Computed values

With r²SCAN+U+rVV10, we obtain for orthorhombic chromium pentafluoride (CrF5) (No. 57) a constant-volume heat capacity at 50 K of 27.6 J/(mol K), a constant-volume heat capacity at 100 K of 57.6 J/(mol K), a constant-volume heat capacity at 200 K of 94.8 J/(mol K), a constant-volume heat capacity at 298 K of 115.2 J/(mol K), a constant-volume heat capacity at 600 K of 138.0 J/(mol K) and a constant-volume heat capacity at 1000 K of 145.2 J/(mol K).

With r²SCAN, quasi-harmonic to first order, at constant pressure, with the electrons' part, if any, we obtain for orthorhombic calcium stannate (CaSnO3) (No. 63) a r2SCAN-calculated heat capacity Cp at 300 K of 99.5 J/(mol K).

Calculations on Hf2N (P42/mnm) with PBEsol, harmonic yield a top-to-bottom frequency ratio of the lowest-lying gap in the PBEsol phonon spectrum (1 when there is no gap) of 2.2, a harmonic ZPVE at the GGA-PBEsol level of 49.2 meV/atom and a S_vib (298 K, PBEsol) of 82.2 J/(mol K).

Calculations on Si(NH2)2F2 (C2/m) with a learned potential, harmonic, on a structure that the potential relaxed and DFT didn't yield a first phononic band gap edge ratio from a machine-learned interatomic potential (upper/lower, 1 when there is no gap) of 1.13, an EZP (ML potential) of 203.3 meV/atom and a MLIP vibrational entropy S_vib at 298 K of 81.0 J/(mol K).